Simulation summary

crystal  symmetry  system  theory  remark  result  measured
amorphous Hf18.8Y17.4O63.8  -  -  r2SCAN with HSE06's shift  a learned potential made the glass  calculated optical band gap (Tauc) 5.538 eV; RI at 633 nm 2.048  -
α-VTeO4  P21/c  -  r2SCAN+U+rVV10  -  bulk modulus B0 46 GPa  -
chalcopyrite CdSnP2  I-42d  -  r2SCAN with independent particles and HSE06's gap, at long wavelengths  -  independent-particle birefringence Δn in the long-wavelength limit 0.017; independent-particle refractive index in the long-wavelength limit 3.15  refractive index 3.1 (chalcopyrite, at 1600 nm)
monoclinic LiMg2SbP  P2_1  -  rev-vdW-DF2  -  E_form -0.54 eV per atom  -
monoclinic Na2SmBiSe4  P2/m  -  DFT-HSE06  4f levels left out  calculated lowest direct bandgap 2.47 eV  -
K4BaPu3O12  Im-3m  -  DFT-HSE06  -  calculated VBM–CBM gap 2.01 eV  -
orthorhombic dibarium silicate  -  C substituting for O, Wyckoff position 4c at (0.49, 0.25, 0.58)  r2SCAN with HSE06 band edges  -  (-/2-) thermodynamic transition level above the valence band edge 4.43 eV; (-/2-) thermodynamic transition level below the conduction band edge 1.99 eV  -
CsKGa2I8  R-3  -  r2SCAN+rVV10  -  formation energy relative to the convex hull 11 meV per atom; atomisation energy per atom 2.62 eV per atom; density ρ 4.19 g/cm³; formation energy with SOC -0.987 eV per atom  -
orthorhombic MgMn3Pd4  Fmmm  -  DFT-r2SCAN  -  manganese 3d occupation number per atom 5.4; band center ε_3d − EF of occupied Mn states -3.80 eV; palladium 4d occupation number per atom 9.5; band center ε_4d − EF of occupied Pd states -3.70 eV  -
Fm-3m PbF2(111) on R-3m Bi2Se3(0001)  -  -  r2SCAN+rVV10 with HSE06 band edges  -  VBO (film relative to the substrate) -1.59 eV; CBO (film relative to the substrate) 3.62 eV  -
monoclinic NbPd2Au  Pm  -  DFT-r2SCAN  -  interband ε2 at 0.5 eV 25; interband ε2 at 0.75 eV 23; interband ε2 at 1 eV 24; interband ε2 at 1.25 eV 30; interband ε2 at 1.5 eV 31; interband ε2 at 2 eV 30  -
Co2FeSnO6  R3  -  r2SCAN+U shifted to the HSE06 gap  -  long-wavelength index of refraction 2.27; clamped-ion dielectric permittivity ε(∞) 5.14; real part of the complex refractive index at 589 nm 2.38; optical birefringence (λ → ∞) 0.043; Δn(589 nm) 0.050; νd 13  -
hexagonal MnFeSi  P-62m  (10-10) face, 21.8 Å thick film  DFT-PBEsol  -  surface energy per unit area 2.75 J m-2  -
B2NP  Pmn21  -  GFN1-xTB (tight binding)  doubtful  effective mass of electrons 1.65 m_e  -
monoclinic gold monosulfide (AuS)  C2/m  evaluated at temperature T = 300 K  r2SCAN+rVV10  -  cubic anharmonicity of the forces at classical thermal amplitudes as a percentage of the harmonic term 18; percent of heat-carrying phonon scattering due to four-phonon processes 12; coherence contribution to lattice thermal conductivity in percent 0.00  -
Pr2(C2O4)3·6H2O  P-1  -  r2SCAN+rVV10  -  conduction-band effective mass along a 6.3 m_e  -
cubic perovskite lead hafnium oxide  -  -  DFT-r2SCAN  has imaginary modes; without LO-TO splitting  highest Γ-point phonon frequency 568 1/cm  -
Cs2RuO2Cl4  I4/mmm  -  DFT-r2SCAN  without LO-TO splitting  highest Γ-point phonon frequency 908 1/cm  -
orthorhombic YPdAs  Pnma  evaluated at temperature T = 600 K  DFT-r2SCAN  metallic, and in good metals electrons carry most of the heat; the lattice part leaves out scattering by electrons, so may be too high  κL along a 0.90 W/mK; lattice thermal conductivity along [010] 1.3 W/mK; lattice thermal conductivity along [001] 0.96 W/mK  -
rhombohedral Pb5SiC2  R3m  -  DFT-HSE06  -  calculated VBM–CBM gap 0.00 eV  -
triclinic C12H8Hg2I4N6  P-1  -  r2SCAN+rVV10  -  elastic stiffness constant C11 19.0 GPa; elastic stiffness constant C12 6.9 GPa; elastic stiffness constant C13 10.2 GPa; elastic stiffness constant C22 27.5 GPa; elastic stiffness constant C23 4.2 GPa; elastic stiffness constant C33 18.4 GPa  -
tetragonal Mg4Rh3Zn  I4/mmm  -  DFT-r2SCAN  -  bulk modulus B0 110 GPa  -
tetragonal SrCu2Al2  I4/mmm  -  DFT-r2SCAN  -  shear modulus of elasticity 36.4 GPa; Young modulus 92.2 GPa; Poisson ratio (ν) 0.27; density ρ 4.67 g/cm³; bulk modulus B 65.5 GPa; universal anisotropy factor AU 0.50  -
tetragonal Cu2BeSnTe4  I-4  -  r2SCAN+rVV10  -  elastic stiffness constant C11 81.1 GPa; elastic stiffness constant C12 44.9 GPa; elastic stiffness constant C13 44.5 GPa; elastic stiffness constant C33 79.8 GPa; elastic stiffness constant C44 36.5 GPa; elastic stiffness constant C66 36.6 GPa  -